## hexagonal NbSi2(10-11)/hexagonal Ti2AlN(0001)
r²SCAN+rVV10 results
separation work: 4.48 J/m^2
minimum interfacial distance: 2.39 Å
contact potential: 0.21 eV